Computed values

a film of cubic YSb(100) on cubic KCl(100) was studied in r2SCAN+rVV10, where its shortest interfacial contact distance equals 3.04 Å and its interface dipole equals 2.41 eV.
a film of bct In(001) on cubic GeTe(100) was studied in r2SCAN+rVV10, where its shortest interfacial contact distance equals 2.87 Å and its interface dipole equals -0.19 eV.
Within r2SCAN+rVV10, a film of body-centered cubic Mo(110) on zircon-type HfSiO4(110) is found to have a shortest interfacial contact distance of 2.10 Å and an interface dipole of 0.126 eV.
Within r2SCAN+rVV10, a film of rutile-type RuO2(110) on tetragonal NbAs(001) is found to have a shortest interfacial contact distance of 1.84 Å.
Within r2SCAN+rVV10, a film of rhombohedral Ti2O3(01-12) on tetragonal CaMoO4(001) is found to have a shortest interfacial contact distance of 1.86 Å and an interface dipole of -1.34 eV.
Within r2SCAN+rVV10, Fm-3m Pb(100) on P63/mmc Mg3BN3(10-12) is found to have a shortest interfacial contact distance of 2.37 Å.
Within r2SCAN+rVV10, a film of cubic InAs(100) on cubic Si(100) is found to have a shortest interfacial contact distance of 2.33 Å and an interface dipole of 0.646 eV.
a film of orthorhombic TiSi(110) on rhombohedral GeTe(11-20) was studied in r2SCAN+rVV10, where its shortest interfacial contact distance equals 2.43 Å and its interface dipole equals -0.619 eV.
a film of trigonal Sb2Te(0001) on monoclinic As2Te3(001) was studied in r2SCAN+rVV10, where its shortest interfacial contact distance equals 3.06 Å and its interface dipole equals -0.0178 eV.
Within r2SCAN+rVV10, a film of fcc Co(110) on orthorhombic Pb3O4(100) is found to have a shortest interfacial contact distance of 1.87 Å and an interface dipole of -0.0412 eV.
a film of hexagonal C(0001) on hexagonal SrAs(10-10) was studied in r2SCAN+rVV10, where its shortest interfacial contact distance equals 2.91 Å and its interface dipole equals 1.46 eV.
Within r2SCAN+rVV10, a film of cuprite Cu2O(110) on tetragonal GeO2(100) is found to have a shortest interfacial contact distance of 1.87 Å and an interface dipole of -1.21 eV.
a film of Pu2C3-type Y2C3(100) on pyrite-type PtAs2(100) was studied in r2SCAN+rVV10, where its shortest interfacial contact distance equals 2.76 Å and its interface dipole equals -2.33 eV.
a film of tetragonal NbAs(001) on hexagonal Pd2Ge(10-10) was studied in r2SCAN+rVV10, where its shortest interfacial contact distance equals 2.63 Å.
Within r2SCAN+rVV10, a film of hexagonal MnSb(10-10) on cubic NaBr(110) is found to have a shortest interfacial contact distance of 3.14 Å and an interface dipole of 1.00 eV.
Im-3m Fe(110) on I41/a SrMoO4(112) was studied in r2SCAN+rVV10, where its shortest interfacial contact distance equals 1.94 Å and its interface dipole equals 0.95 eV.
Within r2SCAN+rVV10, a film of cubic SrTl(111) on trigonal Er2O2Se(0001) is found to have a shortest interfacial contact distance of 2.49 Å and an interface dipole of 0.799 eV.
a film of cubic ScPt(110) on tetragonal BiOCl(001) was studied in r2SCAN+rVV10, where its shortest interfacial contact distance equals 2.62 Å.
a film of cubic ScPt3(110) on C-type Gd2O3(110) was studied in r2SCAN+rVV10, where its shortest interfacial contact distance equals 2.00 Å and its interface dipole equals 1.83 eV.
Within r2SCAN+rVV10, Pm-3m TmAu(110) on Cmcm CaPtO3(110) is found to have a shortest interfacial contact distance of 2.14 Å and an interface dipole of -2.39 eV.
a film of hexagonal Ru(0001) on rhombohedral InGaZnO4(11-20) was studied in r2SCAN+rVV10, where its shortest interfacial contact distance equals 2.11 Å and its interface dipole equals 0.86 eV.
Within r2SCAN+rVV10, a film of cubic LaMg(100) on tetragonal Ba4As2O(001) is found to have a shortest interfacial contact distance of 3.02 Å and an interface dipole of 0.747 eV.
a film of tetragonal TiAlN2(001) [rock salt (100)] on triclinic HfZrO4(110) [baddeleyite (110)] was studied in r2SCAN+rVV10, where its shortest interfacial contact distance equals 1.81 Å and its interface dipole equals 0.21 eV.
Within r2SCAN+rVV10, a film of tetragonal Nb3Si2(100) on orthorhombic InI(010) is found to have a shortest interfacial contact distance of 2.70 Å and an interface dipole of 0.14 eV.
Within r2SCAN+rVV10, a film of tetragonal CoPt(100) on monoclinic Bi2Se3O10(100) is found to have a shortest interfacial contact distance of 1.83 Å and an interface dipole of -2.28 eV.
Within r2SCAN+rVV10, a film of face-centered cubic Au(110) on rhombohedral CaGa2As2(11-20) is found to have a shortest interfacial contact distance of 2.49 Å and an interface dipole of 1.38 eV.
Within r2SCAN+rVV10, Fm-3m Pd(100) on Pm-3m KMgF3(100) is found to have a shortest interfacial contact distance of 2.52 Å and an interface dipole of 0.979 eV.
Within r2SCAN+rVV10, a film of cubic LaRu2(110) on rhombohedral ZnSnF6(01-12) is found to have a shortest interfacial contact distance of 2.07 Å and an interface dipole of -3.16 eV.
a film of hexagonal TaSi2(10-10) on B3 BeTe(110) was studied in r2SCAN+rVV10, where its shortest interfacial contact distance equals 2.32 Å and its interface dipole equals -0.59 eV.
a film of A15 Cr3Si(110) on cubic LuNiSb(110) was studied in r2SCAN+rVV10, where its shortest interfacial contact distance equals 2.45 Å and its interface dipole equals 0.50 eV.
Within r2SCAN+rVV10, a film of cubic RuAl(100) on orthorhombic perovskite NaMgF3(001) is found to have a shortest interfacial contact distance of 2.16 Å and an interface dipole of 0.63 eV.
Within r2SCAN+rVV10, a film of hexagonal YCu5(11-21) on monoclinic Al2O3(100) is found to have a shortest interfacial contact distance of 2.10 Å and an interface dipole of 0.761 eV.